Computed values

Task: estimate the r2SCAN meta-GGA result for the La-Pt-Zn compound La2Pt3Zn5 (Ibam, no. 72).
Answer: mean atoms-in-molecules (AIM) basin volume for La 21.6 Å³, mean atoms-in-molecules (AIM) basin volume for Pt 24.7 Å³ and mean atoms-in-molecules (AIM) basin volume for Zn 14.9 Å³

Task: estimate the r2SCAN meta-GGA result for silver bismuth sulfide (AgBiS2) (I4_1/amd, no. 141).
Answer: splitting of the top two valence bands 0.00 eV

Task: estimate the HSE06 with spin-orbit coupling result for the lithium bismuth niobium oxide LiBi4Nb3O14 (C2/c, no. 15).
Answer: HSE06 Rashba fraction of the CBM spin texture 0.00 %, ΔE_valley (VBM, HSE06) 0.000 meV and difference between the minimum direct gap and the fundamental gap (HSE06+SOC) 0.06 eV

Task: estimate the CCSD(T) embedded in RPA+ result for fluorine interstitial migration in zircon-type ZrSiO4 (1+ charge state) (remark: At the highest saddle the closed shell isn't the lowest electronic state; A doubles amplitude reaches 0.19, so one determinant may be a poor start; this method missed its lab check).
Answer: migration barrier along [0 1 0] 2.12 eV

Q: What does r2SCAN with HSE06 band edges give for a silver-for-hafnium substitution in monoclinic hafnium oxide (P2_1/c, no. 14)?
A: The ZPL position for hole capture by a center of charge -3 is 3.02 eV, the Franck–Condon shift for hole capture at charge -3 is 0.93 eV, the mean phonon energy ħω for hole capture at q = -3 is 53 meV, the classical hole capture barrier (q = -3) is 1.18 eV, the vertical emission energy for radiative hole capture by the -3 state is 2.09 eV and the luminescence band width at 300 K for capture of a hole by the defect with charge -3 is 0.59 eV.

Q: What does r2SCAN meta-GGA give for Sc5P4As (Immm, no. 71)?
A: The mean density of states in a window of roughly ±0.4 eV centred on EF is 0.115 states/eV per atom and the ω_max(Γ) of the simulation cell is 344.0 cm⁻¹.

Task: estimate the r2SCAN meta-GGA result for LiP4N7 (Pmn2_1, no. 31).
Answer: P 3p PDOS per atom integrated over occupied states 1.5, occupied P 3p band centre relative to the VBM -7.00 eV, N 2p PDOS per atom integrated over occupied states 4.3 and occupied N 2p band centre relative to the VBM -3.74 eV

Task: estimate the HSE06 hybrid DFT result for La on Ca's site in CaZn3O4 (Cm).
Answer: transition level ε(+/0) measured from the VBM 2.98 eV and transition level ε(+/0) measured down from the CBM 0.04 eV